Calculated properties

With r²SCAN, we obtain for EuZn2Ge2 [I4/mmm] a volume of 20 Å³/atom. Calculations on a-Si0.83Zr0.17O1.556N0.296 with r2SCAN+rVV10 (remark: a learned potential made the glass) yield a Cahill-Pohl minimum thermal conductivity at 300 K of 1.1 W/(m K), a Cahill-Pohl minimum thermal conductivity at high temperature of 1.3 W/(m K), a longitudinal speed of sound of 6.10 km/s and a transverse speed of sound of 3.54 km/s.